DFT results

SrAg2V4O12 (P4/nbm)
functional: r2SCAN
avg. Bader vol. (Ag): 18.6 Å^3
avg. Bader vol. (Sr): 16.3 Å^3
avg. Bader vol. (V): 7.6 Å^3
avg. Bader vol. (O): 15.7 Å^3

orthorhombic GaPt₃La₄ (#25)
functional: r2SCAN
avg. Bader vol. (La): 23.1 Å^3
avg. Bader vol. (Pt): 29.9 Å^3
avg. Bader vol. (Ga): 26.0 Å^3

orthorhombic GaK₂I₃ (#71)
functional: r2SCAN+rVV10
avg. Bader vol. (K): 22.3 Å^3
avg. Bader vol. (Ga): 26.6 Å^3
avg. Bader vol. (I): 56.8 Å^3

tetragonal Al₂AuHf (#123)
functional: r2SCAN
avg. Bader vol. (Hf): 15.0 Å^3
avg. Bader vol. (Au): 26.4 Å^3
avg. Bader vol. (Al): 13.4 Å^3

HfTiAs (Pnma)
functional: r2SCAN
avg. Bader vol. (Hf): 16.5 Å^3
avg. Bader vol. (Ti): 12.5 Å^3
avg. Bader vol. (As): 22.9 Å^3

Mg3MnN3 (Cmcm)
functional: r2SCAN
avg. Bader vol. (Mg): 5.2 Å^3
avg. Bader vol. (Mn): 15.2 Å^3
avg. Bader vol. (N): 16.6 Å^3

orthorhombic C₅H₄N₄S (#72)
functional: r2SCAN+rVV10
avg. Bader vol. (C): 8.2 Å^3
avg. Bader vol. (H): 4.4 Å^3
avg. Bader vol. (N): 14.0 Å^3
avg. Bader vol. (S): 34.5 Å^3

monoclinic SnIn₄Co₂Hf₄ (#10)
functional: r2SCAN
avg. Bader vol. (Hf): 15.7 Å^3
avg. Bader vol. (Co): 16.6 Å^3
avg. Bader vol. (In): 24.1 Å^3
avg. Bader vol. (Sn): 26.0 Å^3

monoclinic C₆H₅N₂NaO₆ (#5)
functional: r2SCAN+rVV10
avg. Bader vol. (Na): 8.5 Å^3
avg. Bader vol. (C): 9.0 Å^3
avg. Bader vol. (O): 16.2 Å^3
avg. Bader vol. (N): 7.0 Å^3
avg. Bader vol. (H): 4.0 Å^3

orthorhombic BeRaH₄ (#40)
functional: r2SCAN
avg. Bader vol. (Ra): 31.7 Å^3
avg. Bader vol. (Be): 2.2 Å^3
avg. Bader vol. (H): 13.3 Å^3

Ba5Cr5O14 (C2/m)
functional: r2SCAN+U
avg. Bader vol. (Ba): 22.4 Å^3
avg. Bader vol. (Cr): 7.7 Å^3
avg. Bader vol. (O): 13.6 Å^3

monoclinic Mn₇Cr₂Sc₃ (#5)
functional: r2SCAN
avg. Bader vol. (Sc): 12.5 Å^3
avg. Bader vol. (Cr): 16.8 Å^3
avg. Bader vol. (Mn): 18.8 Å^3